First-principles data

Calculations on V2CoB2 [P4/mbm] with DFT (r2SCAN) yield an energy above the ground-state hull of 42 meV/atom, a cohesion energy of 5.98 eV/atom, a Fermi-level density of states of 0.36 per eV per atom, an unenhanced Sommerfeld coefficient γ of 4.25 mJ/(mol K²) and a ρ of 6.51 g/cm3.
Calculations on tetragonal Ir₄MnSi₃Zr₂ [P4̄m2] with DFT (r2SCAN) yield an energy above the ground-state hull of 78 meV/atom, a cohesion energy of 6.63 eV/atom, a Fermi-level density of states of 0.47 per eV per atom, an unenhanced Sommerfeld coefficient γ of 11.1 mJ/(mol K²), a ρ of 11.42 g/cm3 and a formation energy with SOC of -0.914 eV/atom.
With DFT (r2SCAN), we obtain for orthorhombic PtSZr₃ [Cmcm] an energy above the ground-state hull of 0.0 meV/atom, a cohesion energy of 6.38 eV/atom, a Fermi-level density of states of 0.73 per eV per atom, an unenhanced Sommerfeld coefficient γ of 8.55 mJ/(mol K²), a ρ of 8.40 g/cm3 and a formation energy with SOC of -1.242 eV/atom.
Calculations on tetragonal O₄Sn₂Ti [P4₂/mbc] with r2SCAN, harmonic, at constant volume yield a harmonic heat capacity C_V at 298 K (r2SCAN) of 141.4 J/(mol K).